DFT results

Calculations on DyLiNa₂Cl₆ in R3, no. 146 with r2SCAN+rVV10 yield a V/N of 24 Å³ per atom.